Calculated properties

crystal & symmetry & method & remark & result & lab value \\
\hline
Tl$_3$SrZn$_2$F$_9$ & #164 & r²SCAN & - & E_above_hull 32 meV atom⁻¹; atomisation energy per atom 3.89 eV/atom; crystallographic density D$_x$ 6.91 g/cc; DFT+SOC formation energy -2.596 eV/atom & - \\
C$_{13}$H$_9$NO$_3$ & #2 & r²SCAN+rVV10 & - & E_above_hull 307 meV atom⁻¹; atomisation energy per atom 5.30 eV/atom; crystallographic density D$_x$ 1.51 g/cc & - \\
Li$_3$Cr$_2$(PO$_4$)$_2$F$_2$ & #2 & r²SCAN+U & - & E_above_hull 36 meV atom⁻¹; crystallographic density D$_x$ 3.25 g/cc & - \\
CuScSnTe$_3$ & #12 & r²SCAN+rVV10 & - & E_above_hull 102 meV atom⁻¹; atomisation energy per atom 3.83 eV/atom; crystallographic density D$_x$ 6.25 g/cc; DFT+SOC formation energy -0.601 eV/atom & - \\
Rb$_2$WCl$_2$F$_4$ & #12 & r²SCAN+U & - & E_above_hull 0.0 meV atom⁻¹; crystallographic density D$_x$ 4.25 g/cc & - \\
Zn$_2$InCr$_3$S$_8$ & #166 & r²SCAN & - & E_above_hull 22 meV atom⁻¹; atomisation energy per atom 3.81 eV/atom; crystallographic density D$_x$ 4.16 g/cc & - \\
Cs$_3$NiF$_7$ & #127 & r²SCAN+U & - & E_above_hull 0.0 meV atom⁻¹; crystallographic density D$_x$ 4.61 g/cc & - \\
CuNpF6 & P-1 & r²SCAN & - & E_above_hull 50 meV atom⁻¹; atomisation energy per atom 4.83 eV/atom; crystallographic density D$_x$ 5.81 g/cc; DFT+SOC formation energy -3.137 eV/atom & - \\
TlBa$_2$DyS$_5$ & #36 & r²SCAN+rVV10 & 4f levels left out & E_above_hull 0.0 meV atom⁻¹; crystallographic density D$_x$ 5.57 g/cc; DFT+SOC formation energy -1.893 eV/atom & - \\
KPb$_2$ScCl$_8$ & #10 & r²SCAN+rVV10 & - & E_above_hull 64 meV atom⁻¹; atomisation energy per atom 3.72 eV/atom; crystallographic density D$_x$ 3.65 g/cc; DFT+SOC formation energy -1.850 eV/atom & - \\
CaCu2S2 & P-3m1 & r²SCAN & - & E_above_hull 17 meV atom⁻¹; atomisation energy per atom 4.26 eV/atom; crystallographic density D$_x$ 4.49 g/cc & - \\
LiCo2P3O10 & P21/m & r²SCAN+U & - & E_above_hull 0.0 meV atom⁻¹; crystallographic density D$_x$ 3.61 g/cc & - \\
Lu2Ge2O7 & P-1 & r²SCAN & - & E_above_hull 52 meV atom⁻¹; atomisation energy per atom 6.08 eV/atom; crystallographic density D$_x$ 7.51 g/cc & - \\
Li$_3$PuCl$_8$ & #166 & r²SCAN+rVV10 & - & E_above_hull 102 meV atom⁻¹; atomisation energy per atom 3.46 eV/atom; crystallographic density D$_x$ 3.28 g/cc; DFT+SOC formation energy -1.898 eV/atom & - \\
BaCuBr$_4$ & #119 & r²SCAN+rVV10 & - & E_above_hull 124 meV atom⁻¹; atomisation energy per atom 3.41 eV/atom; crystallographic density D$_x$ 4.01 g/cc & - \\
Ba$_2$MnAs$_2$ & #72 & r²SCAN+rVV10 & - & E_above_hull 0.0 meV atom⁻¹; atomisation energy per atom 4.00 eV/atom; crystallographic density D$_x$ 5.23 g/cc & - \\
ordered Mg$_{0.5}$Cd$_{0.5}$Se & #115 & r²SCAN+rVV10 & - & E_above_hull 14 meV atom⁻¹; atomisation energy per atom 3.22 eV/atom; crystallographic density D$_x$ 4.50 g/cc & - \\
Tl6TeS2 & P31m & r²SCAN+rVV10 & - & E_above_hull 7 meV atom⁻¹; atomisation energy per atom 2.92 eV/atom; crystallographic density D$_x$ 8.52 g/cc; DFT+SOC formation energy -0.319 eV/atom & - \\
Sr2OsO5 & Pnma & r²SCAN & - & E_above_hull 18 meV atom⁻¹; atomisation energy per atom 5.50 eV/atom; crystallographic density D$_x$ 6.84 g/cc; DFT+SOC formation energy -2.268 eV/atom & - \\
YI$_2$F & #71 & r²SCAN+rVV10 & - & E_above_hull 46 meV atom⁻¹; atomisation energy per atom 4.58 eV/atom; crystallographic density D$_x$ 4.44 g/cc; DFT+SOC formation energy -2.538 eV/atom & - \\
InAlSe2 & Cm & r²SCAN+rVV10 & - & E_above_hull 66 meV atom⁻¹; atomisation energy per atom 3.72 eV/atom; crystallographic density D$_x$ 4.70 g/cc & - \\
C$_{15}$H$_{15}$ClO$_6$ & #4 & r²SCAN+rVV10 & - & E_above_hull 226 meV atom⁻¹; atomisation energy per atom 4.93 eV/atom; crystallographic density D$_x$ 1.51 g/cc & - \\
AcCrO3 & Pm-3m & r²SCAN+U & - & E_above_hull 0.0 meV atom⁻¹; crystallographic density D$_x$ 8.88 g/cc; DFT+SOC formation energy -3.190 eV/atom & - \\
Cs$_2$TiF$_6$ & #225 & r²SCAN & - & E_above_hull 7 meV atom⁻¹; atomisation energy per atom 4.80 eV/atom; crystallographic density D$_x$ 3.85 g/cc & Cs2TiF6 (P-3m1): density = 4.1 g/cm³ \\